Calculated properties

| compound | space group | case | theory | remark | result |
|---|---|---|---|---|---|
| arsenic dioxide | P-1, #2 | at T = 600 K | r2SCAN+rVV10 | - | phonon thermal conductivity 2.9 W/m-K; monoisotopic lattice thermal conductivity 2.9 W/m-K; lattice thermal conductivity of a polycrystal with 100 nm grains 2.4 W/m-K; phonon thermal diffusivity 1.0 mm²/s; constant-volume heat capacity 2.84 MJ/(m³ K); heat-capacity-weighted anharmonic linewidth (% of frequency) 3.7 |
| elpasolite Cs2NaBiF6 | Fm-3m | holes | r2SCAN+SOC | The holes are so heavy that they may hop rather than move in bands, which the calculation assumes | S (600 K, doping 1e+18 cm⁻³) 827 μV/K; S (600 K, doping 1e+19 cm⁻³) 629 μV/K; S (600 K, doping 1e+20 cm⁻³) 430 μV/K; S (600 K, doping 1e+21 cm⁻³) 227 μV/K |
| Zr5Co2Cu | I4/mcm | - | r²SCAN | - | largest magnetic moment from the spin density integrated over an atomic sphere 0.76 Bohr magnetons; energy change from the most favourable altermagnetic order to the most favourable competing order -3.8 meV per magnetic atom |
| Na8Ga2O7 | P21/c | - | r²SCAN | - | E_f -1.76 eV/atom |